First-principles data

According to r²SCAN, Ti2Al [Cmcm] has a states at the Fermi level of 0.59 per eV per atom. At the r²SCAN level, Y4GaN3 [P63/mmc, No. 194] shows a states at the Fermi level of 0.22 per eV per atom. At the r²SCAN level, NbNi6In [P4/mmm, No. 123] shows a states at the Fermi level of 0.14 per eV per atom. According to r²SCAN, YPt7Sb2P2 [I4/mmm, No. 139] has a states at the Fermi level of 0.31 per eV per atom. At the r²SCAN level, Hf2Nb2Al3 [P6/mmm, No. 191] shows a states at the Fermi level of 0.44 per eV per atom. According to r²SCAN, CaZr2S4 [Cmcm, No. 63] has a states at the Fermi level of 0.36 per eV per atom. According to r²SCAN, La2FeIr4Ge3 [P-4m2, No. 115] has a states at the Fermi level of 0.52 per eV per atom. At the r²SCAN level, ZrAgZn17 [R3m, No. 160] shows a states at the Fermi level of 0.23 per eV per atom. According to r²SCAN, Sc2AgC [R-3m, No. 166] has a states at the Fermi level of 0.42 per eV per atom. At the r²SCAN level, ZrZn4 [Fm-3m, No. 225] shows a states at the Fermi level of 0.23 per eV per atom. At the r²SCAN level, SrNiPd2Ga4 [R-3m, No. 166] shows a states at the Fermi level of 0.34 per eV per atom. At the r2SCAN+U level, Rb5Ce2F12 [C2/m, No. 12] shows a states at the Fermi level of 0.57 per eV per atom. At the r²SCAN level, LaYCo2Si4 [Amm2, No. 38] shows a states at the Fermi level of 0.45 per eV per atom. According to r²SCAN, CoRhAs [Pnma, No. 62] has a states at the Fermi level of 0.52 per eV per atom. At the r²SCAN level, Ca2AuSn2 [C2/m, No. 12] shows a states at the Fermi level of 0.29 per eV per atom. At the r²SCAN level, YMg2Au4Al [R-3m] shows a states at the Fermi level of 0.33 per eV per atom.